Simulation summary

BaCd17Pb (R3m) was studied in r2SCAN with the coupling to phonons, where its Sommerfeld constant γ from r2SCAN equals 29.18 mJ/(mol K²).

LaScZn4 (P6/mmm, no. 191) was studied in r2SCAN with the coupling to phonons, where its Sommerfeld constant γ from r2SCAN equals 12.29 mJ/(mol K²).

LaRhPdGe2 (P4/nmm) was studied in r2SCAN with the coupling to phonons, where its Sommerfeld constant γ from r2SCAN equals 6.62 mJ/(mol K²).

Within r2SCAN with the coupling to phonons, Zr3Co3Ga (Cmcm, no. 63) is found to have a Sommerfeld constant γ from r2SCAN of 16.10 mJ/(mol K²).

Within r2SCAN with the coupling to phonons, Hf2Zr3Ir3 (P63/mcm, no. 193) is found to have a Sommerfeld constant γ from r2SCAN of 27.05 mJ/(mol K²).

Within r2SCAN with the coupling to phonons, Mo2Si (P-31m, no. 162) is found to have a Sommerfeld constant γ from r2SCAN of 3.36 mJ/(mol K²).

Within r2SCAN with the coupling to phonons, Ti8C2N3 (C2/m, no. 12) is found to have a Sommerfeld constant γ from r2SCAN of 21.27 mJ/(mol K²).

TiMo2C2 (R-3m, no. 166) was studied in r2SCAN with the coupling to phonons, where its Sommerfeld constant γ from r2SCAN equals 12.79 mJ/(mol K²).

Within r2SCAN with the coupling to phonons, Sc2Os3Al (P63/mmc, no. 194) is found to have a Sommerfeld constant γ from r2SCAN of 22.71 mJ/(mol K²).

Within r2SCAN with the coupling to phonons, AuSb3 (R-3m, no. 166) is found to have a Sommerfeld constant γ from r2SCAN of 9.01 mJ/(mol K²).

Within r2SCAN with the coupling to phonons, ScHfGe4 (Amm2, no. 38) is found to have a Sommerfeld constant γ from r2SCAN of 4.78 mJ/(mol K²).

Within r2SCAN with the coupling to phonons, MgPdAs (I4/mmm) is found to have a Sommerfeld constant γ from r2SCAN of 2.01 mJ/(mol K²).

Mo3CH2 (Immm, no. 71) was studied in r2SCAN with the coupling to phonons, where its Sommerfeld constant γ from r2SCAN equals 10.82 mJ/(mol K²).

Within r2SCAN with the coupling to phonons, Li2Y2MgHfZr3N8 (P3m1, no. 156) is found to have a Sommerfeld constant γ from r2SCAN of 6.31 mJ/(mol K²).